DFT results

In2GeTe4 in I-42m
functional: r2SCAN + SOC
remark: The undoped crystal's own electrons and holes change the coefficient by 10 μV/K or more up to 10¹⁹ per cm³ at 300 K, up to 10²⁰ at 600 K and up to 10²⁰ at 900 K, and the second set's often at heavier doping and lower temperature too. Those values, of which some even have their sign reversed, hang on the gap, and on giving electrons and holes the same relaxation time. r2SCAN usually makes a gap too narrow. HSE06 gives these bands a gap of 0.29 eV
intrinsic carrier concentration ni at T = 300 K: 6.1e+18 cm⁻³
intrinsic carrier concentration ni at T = 600 K: 3e+19 cm⁻³
intrinsic carrier concentration ni at T = 900 K: 7.1e+19 cm⁻³

Zr2SeS3 in C2/m, Cl on S's site, site 4i at 0.37 0 0.05
functional: r2SCAN+rVV10 with HSE06 band edges
charge-state transition level (0/+) referenced to the VBM: 1.33 eV
charge-state transition level (0/+) under the CBM: 0.01 eV

C10H24Cu2N4O8 in P-1, no. 2, 2 GPa
functional: r2SCAN+D3(BJ)
remark: not the ground state; doubtful: two programs disagree under rVV10
me*: 4.75 m₀

Ag3 Cu1 S2 in I41/a, no. 88
functional: DFT-r2SCAN
elastic tensor component C16: -0.8 GPa